crystal & space group & case & functional & theoretical band gap [eV] \\
\hline
Sc2B2AlN5 & R3m & - & HISS & 2.0 \\
Si2H2S3 & P-421c & - & HSE06 hybrid DFT & 4.2 \\
tetragonal Ce$_{2}$PuO$_{4}$Te & P4/mmm & - & HSE06 hybrid DFT & 0.6 \\
orthorhombic Na$_{2}$LiInBr$_{4}$ & Cmcm & - & HSE06 hybrid DFT & 4.2 \\
cubic ordered Mg$_{0.25}$Hg$_{0.75}$Se & P$\bar{4}$3m & constrained to the MgHg$_{3}$S$_{4}$ lattice & GW (G0W0@r2SCAN) & 1.0 \\
orthorhombic LiCuUS$_{3}$ & Cmcm & - & HSE06 hybrid DFT & 2.1 \\
rhombohedral Hf$_{2}$B & R3m & - & HISS & 0.0 \\
rhombohedral In$_{3}$Ga$_{4}$P$_{6}$As & R3m & (0001) biaxial strain, ε$_{∥}$ = +3%, ε$_{⊥}$ = 0 & DSH & 1.2 \\